First-principles data

Task: estimate the PET-OMAD-S (machine-learned potential) result for AgPSnS4 (Imma, No. 74).
Answer: lowest zone-centre optic mode frequency (negative when imaginary) -153.2 cm^-1

Task: estimate the r²SCAN result for a neutral missing O atom in SnNb2O6 (C2/c, No. 15) (site 8f at 0.07 0.08 0.59, O-rich).
Answer: unrelaxed defect formation energy 5.54 eV and variation of the total magnetic moment 0.0 Bohr magnetons

Task: estimate the r²SCAN result for Zr8Co2Pd (C2/m).
Answer: L* value 78, CIE a* 1, color parameter b* 1 and CIELAB chroma C* 1

Q: What does r²SCAN give for Ba2Pd5Au5 (Pmmm, No. 47)?
A: The single-crystal elastic constant C44 is 36.5 GPa, the single-crystal elastic constant C55 is 40.1 GPa and the single-crystal elastic constant C66 is 46.4 GPa.

Task: estimate the HSE result for La2MnCo3P4 (P-4m2).
Answer: average DOS within approximately ±0.2 eV of the Fermi level 0.293 states/eV per atom, Hill shear modulus 88.08 GPa, polycrystalline Young's modulus (Hill) 219.7 GPa, C11 281.3 GPa, C12 94.15 GPa and C13 98.29 GPa

Q: What does r²SCAN give for Sr2Au4Sn3Sb (P-4m2, No. 115)?
A: The size of the Sb NMR quadrupolar coupling C_Q is 165 MHz and the highest Sb NQR frequency is 49.4 MHz.

Q: What does r²SCAN+D4 give for Mg3SeS2 (Cmcm, No. 63)?
A: The mean electronic dielectric constant ε_∞ is 5.222 and the long-wavelength refractive index n_∞ averaged over polarisation directions is 2.285.

Q: What does BEEF-vdW give for HgAl2PbBr4 (C2/m)?
A: The average DOS within approximately ±0.2 eV of the Fermi level is 0.174 states/eV per atom.

Q: What does r²SCAN give for LiAgHgCl4 (Imma)?
A: The average volume per atom is 23.8 A^3/atom.

Q: What does r²SCAN+rVV10 give for InSnTe (R-3m, No. 166) (at 300 K)?
A: The phonon thermal conductivity (κ_ph) is 4.4 W/(m·K), the κ_L (isotopically pure) is 4.5 W/(m·K), the lattice thermal conductivity at a crystallite size of 100 nm is 2.3 W/(m·K), the phonon thermal diffusivity is 4.0 mm²/s, the volumetric specific heat at constant volume is 1.12 MJ/(m³ K) and the heat-capacity-weighted mean anharmonic linewidth relative to frequency (%) is 1.3.

Task: estimate the PBEsol+DMFT result for K2RuZnC6N6 (Fm-3m, No. 225).
Answer: largest screened d-shell local moment in the paramagnetic phase 0.000 Bohr magnetons and highest instantaneous on-site magnetic moment of the d electrons 1.366 Bohr magnetons

Q: What does r²SCAN+rVV10 give for RhCl4F6 (P21/c, No. 14)?
A: The formation energy from the elements is -1.05 eV atom⁻¹.

Task: estimate the GGA-PBEsol result for C-site P in TiSiC2 (P-4m2, No. 115) (12.5% P) (remark: doubtful).
Answer: total spin magnetic moment of the cell 0.184 Bohr magnetons and highest spin moment of any atom 0.026 Bohr magnetons

Q: What does GGA-PBEsol give for BaRh2AsP (I4mm, No. 107)?
A: The bulk resistivity at room temperature is 35.8 uOhm cm.

Task: estimate the MGGAC result for Ga3BP3Bi (Amm2, No. 38).
Answer: m_e* 0.26 m₀

Q: What does r²SCAN give for TiNbGaC (P-6m2, No. 187)?
A: The average volume per atom is 13.9 A^3/atom.